Simulation summary

r2SCAN meta-GGA run on tetragonal Ce2N2Te (I4/mmm, tetragonal) finished: net moment = 0.00 μB/formula unit